Calculations on orthorhombic MnTiSi$_2$ [Pmn2$_1$] with PET-OMat-S (machine-learned potential) yield a unit cell volume (8 atoms) of 106.0 Å³.
Calculations on Ir4AlIn2Sn3 [P2/m] with r2SCAN yield a conventional cell volume (10 atoms) of 187.3 Å³ and a volume per atom of 18.73 Å³.
With MACE-MPA-0 (machine-learned potential), we obtain for tetragonal WSi2 [I4/mmm] a cell volume V of 81.07 Å³ and a number of atoms in the cell of 6.
With r2SCAN, we obtain for tetragonal BeCu$_2$SiTe$_4$ [I-4] a unit cell volume (Z = 2) of 401.0 Å³.
Calculations on monoclinic SnSi$_2$Ge$_2$ [Cm] with HSEsol yield a volume of the unit cell of 465.2 Å³ and a number of formula units Z of 4.
With PBE+D3(BJ), we obtain for portlandite (CaH$_2$O$_2$) a unit cell volume of 52.77 Å³ and a number of atoms in the cell of 5.
With SevenNet-l3i5 (machine-learned potential), we obtain for orthorhombic Sn$_3$ZrO$_8$ [Fmm2] a cell volume of 1497 Å³, a number of atoms in the cell of 48 and a volume per atom of 31.20 Å³.
With r2SCAN+rVV10, we obtain for monoclinic AlCsTe$_2$ [C2/c] a unit-cell volume (Z = 4) of 642.6 Å³ and a volume per atom of 40.16 Å³.
Calculations on orthorhombic RuFe$_2$O$_6$ [Pbcn] with r2SCAN+U yield a cell volume of 370.1 Å³ and a number of formula units Z of 4.
Calculations on ilmenite-type zinc metatitanate [R-3] with HISS yield a volume of the conventional unit cell (hexagonal axes) of 305.2 Å³, a number of atoms in the cell of 30 and a volume per atom of 10.17 Å³.
Calculations on EuSe2 [P4/nmm] with PBEsol yield a cell volume of 139.2 Å³, a number of atoms in the cell of 6 and a volume per atom of 23.20 Å³.
With r2SCAN, we obtain for rhombohedral Sn$_2$Zr$_5$C$_3$ [R-3m] a conventional cell volume (hexagonal axes, Z = 3) of 512.4 Å³.
With r2SCAN+rVV10, we obtain for monoclinic arsenic(III) selenide [C2/m] a unit cell volume (Z = 4) of 482.3 Å³.
With PBE, we obtain for cubic niobium(IV) carbide [F-43m] a conventional cell volume (Z = 4) of 113.1 Å³.
Calculations on dolerophanite (copper oxysulfate) with PET-OMATPES (a learned potential that was trained on r2SCAN), at its own relaxed structure and not DFT's yield a unit-cell volume of 378.6 Å³ and a number of atoms in the cell of 32.
Calculations on YPd6Sb [P4/mmm] with PBEsol yield a unit-cell volume of 129.7 Å³ and a number of atoms in the cell of 8.